Calculated properties

| Compound | Symmetry | Method | Calculated band gap [eV] |
|---|---|---|---|
| monoclinic ZnAuAg3 intermetallic | Cm | HSEsol | 0.00 |